crystal & space group & system & functional & remark & result \\
\hline
Cu$_2$ZnGeTe$_3$S & Cm & vacant Ge site (Va$_\text{Ge}$), optimal growth conditions for forming the defect & r²SCAN+rVV10 with HSE06 band edges & - & formation energy at the VBM for charge state +2 2.26 eV; formation energy at the VBM for charge state +1 2.37 eV; formation energy at the VBM for charge state -2 3.41 eV \\
RhSbP & P21/c & P vacancy, in the growth that favours it most & r²SCAN with HSE06 band edges & - & formation energy at the VBM for charge state 0 2.16 eV; formation energy at the VBM for charge state -1 2.17 eV \\
chalcopyrite CdSnAs2 & I-42d & Ho on Cd's site, in the growth that favours it most & r²SCAN+rVV10 with HSE06 band edges & - & formation energy at the VBM for charge state +1 1.23 eV; formation energy at the VBM for charge state 0 1.50 eV \\
ordered In$_{1.5}$Al$_{0.5}$O$_3$ & R$\bar{3}$ & Sn-for-In substitution (Sn$_\text{In}$), optimal growth conditions for forming the defect & r²SCAN with HSE06 band edges & further charges may be stable & formation energy at the VBM for charge state +1 -2.88 eV; formation energy at the VBM for charge state 0 0.42 eV \\
CaTi$_2$O$_5$ & Pbam & N-for-O substitution (N$_\text{O}$), lattice site 4h, frac. coords 0.16 0.07 0.5, in the growth limit where the defect forms most readily & r²SCAN with HSE06 band edges & further charges may be stable & formation energy at the VBM for charge state +3 -2.63 eV; formation energy at the VBM for charge state +2 -0.99 eV; formation energy at the VBM for charge state +1 0.16 eV; formation energy at the VBM for charge state 0 2.37 eV; formation energy at the VBM for charge state -1 4.17 eV \\
In$_2$SeS$_2$ & P$\bar{3}$m1 & vacant Se site (Va$_\text{Se}$), optimal growth conditions for forming the defect & r²SCAN+rVV10 with HSE06 band edges & further charges may be stable; By its imaginary polar vibration the perfect crystal would distort at 0 K, and these numbers are for the undistorted form & formation energy at the VBM for charge state +2 -2.08 eV; formation energy at the VBM for charge state +1 -1.03 eV; formation energy at the VBM for charge state 0 0.03 eV \\
Pb$_3$ZrTi$_2$O$_9$ & Cm & F-for-O substitution (F$_\text{O}$), at (0.12, 0, 0.66) on Wyckoff site 2a, growth optimized to form this defect & r²SCAN with HSE06 band edges & further charges may be stable & formation energy at the VBM for charge state +1 -1.83 eV \\
Y$_3$AlO$_6$ & Cmc2$_1$ & O self-interstitial (O$_\text{i}$), optimal growth conditions for forming the defect & r²SCAN with HSE06 band edges & - & formation energy at the VBM for charge state +1 1.80 eV; formation energy at the VBM for charge state 0 2.74 eV; formation energy at the VBM for charge state -1 5.25 eV; formation energy at the VBM for charge state -2 7.52 eV \\
InAl2Sb3 & Cc & C on Sb's site, site 4a at 0.13 0.26 0.87, in the growth that favours it most & r²SCAN+rVV10 with HSE06 band edges & - & formation energy at the VBM for charge state 0 2.52 eV; formation energy at the VBM for charge state -1 2.55 eV \\
β-La2WO6 & P212121 & N on O's site, site 4a at 0.0 0.29 0.82, in the growth that favours it most & r²SCAN with HSE06 band edges & - & formation energy at the VBM for charge state +3 -3.14 eV; formation energy at the VBM for charge state +2 -1.51 eV; formation energy at the VBM for charge state 0 2.60 eV; formation energy at the VBM for charge state -1 4.01 eV \\
Zn3Se2S & Cc & Zn vacancy, site 4a at 0.02 0.42 0.01, in the growth that favours it most & r²SCAN with HSE06 band edges & - & formation energy at the VBM for charge state +2 1.78 eV; formation energy at the VBM for charge state +1 3.02 eV; formation energy at the VBM for charge state 0 2.44 eV; formation energy at the VBM for charge state -1 2.61 eV; formation energy at the VBM for charge state -2 3.77 eV \\
Ag$_2$BeSnSe$_4$ & I$\bar{4}$ & Al-for-Be substitution (Al$_\text{Be}$), optimal growth conditions for forming the defect & r²SCAN+rVV10 with HSE06 band edges & - & formation energy at the VBM for charge state +1 -0.45 eV; formation energy at the VBM for charge state 0 0.97 eV; formation energy at the VBM for charge state -1 2.77 eV \\